Sc2Co3Cu in R-3m | DFT-r2SCAN | bare Drude plasma energy: 3.82 eV | minimum unscreened plasma energy over polarizations: 3.75 eV | lowest volume plasmon energy E_p: 13.91 eV | plasmonic FOM (−Re ε/Im ε) at 633 nm: 0.18 | solar-weighted absorptance of an optically thick sample: 39 % | daylight transmittance of a 10 nm film: 23 %
Hf2FeCaN4 in Cmcm, No. 63 | DFT-r2SCAN | DOS(E_F) (with SOC): 0.22 per eV per atom | cohesion energy calculated with SO coupling: 6.15 eV per atom